Computed values

With DFT-HSE06, we obtain for oxygen-site chlorine complexed with gallium-site silicon in beta-gallium oxide (space group C2/m) a μ_spin(q = +2) of 0 Bohr magnetons.
Calculations on gallium-site beryllium complexed with lithium in an interstitial position in wurtzite gallium nitride (space group P63mc) with DFT-HSE06 yield a μ_spin(q = 0) of 0 Bohr magnetons.
Calculations on silicon-site boron complexed with silicon-site magnesium in 4H-silicon carbide (space group P63mc) with DFT-HSE06 (remark: B_Si–Mg_Si can rearrange into a lower defect) yield a μ_spin(q = +1) of 2 Bohr magnetons, a μ_spin(q = -2) of 1 Bohr magnetons and a μ_spin(q = -3) of 0 Bohr magnetons.
Calculations on Ba on Hf's site next to Mg on Hf's site in monoclinic HfO2 (space group P21/c) with DFT-HSE06 (remark: the host may rearrange around Ba_Hf–Mg_Hf(-2)) yield a μ_spin(q = -2) of 0 Bohr magnetons.
With DFT-HSE06, we obtain for Mg on Hf's site in HfZrO4 (space group Pc) (an ordered alloy) (remark: the host may rearrange around Mg_Hf(0)) a μ_spin(q = 0) of 0 Bohr magnetons.
With DFT-HSE06, we obtain for substitutional phosphorus complexed with substitutional sulfur in diamond-cubic germanium a μ_spin(q = +1) of 0 Bohr magnetons.
Calculations on S on C's site next to interstitial C in C (space group Fd-3m) with DFT-HSE06 yield a μ_spin(q = +2) of 0 Bohr magnetons and a μ_spin(q = +1) of 1 Bohr magnetons.
With DFT-HSE06, we obtain for yttrium-site silicon complexed with yttrium-site silicon in cubic yttrium oxide (space group Ia-3) a μ_spin(q = +3) of 1 Bohr magnetons and a μ_spin(q = +2) of 0 Bohr magnetons.
With DFT-HSE06, we obtain for boron-site aluminum complexed with nitrogen on the boron site in hexagonal boron nitride a μ_spin(q = +2) of 0 Bohr magnetons, a μ_spin(q = +1) of 1 Bohr magnetons and a μ_spin(q = 0) of 0 Bohr magnetons.
With DFT-HSE06, we obtain for substitutional phosphorus in diamond cubic silicon a μ_spin(q = +1) of 0 Bohr magnetons.
Calculations on indium-site silicon complexed with indium-site titanium in bixbyite indium oxide with DFT-HSE06 yield a μ_spin(q = +3) of 1 Bohr magnetons and a μ_spin(q = +2) of 0 Bohr magnetons.
Calculations on magnesium-site aluminum complexed with a magnesium vacancy in B1 magnesium oxide with DFT-HSE06 yield a μ_spin(q = +2) of 3 Bohr magnetons, a μ_spin(q = +1) of 2 Bohr magnetons, a μ_spin(q = 0) of 1 Bohr magnetons and a μ_spin(q = -1) of 0 Bohr magnetons.